First-principles data

(110)-oriented In<sub>3</sub>Se<sub>2</sub>S<sub>2</sub> surface (C2/m, no. 12), 11.1 Å film
functional: PET-OMat-S (machine-learned potential)
surface energy: 0.3 J/m^2

(110)-oriented Pd<sub>4</sub>Cu surface (I4/mmm, no. 139), 3.9 Å film
functional: PET-OMat-S (machine-learned potential)
surface energy: 1.5 J/m^2

Ba8IrO2 (C2/m), (010) surface
functional: r2SCAN+rVV10
surface energy: 0.3 J/m^2

(010)-oriented Mg<sub>2</sub>GaSbN<sub>4</sub> surface (Pmn2<sub>1</sub>, no. 31), terminated by Mg<sub>2</sub>N<sub>2</sub> over GaSbN<sub>2</sub>
functional: r²SCAN
surface energy: 1.3 J/m^2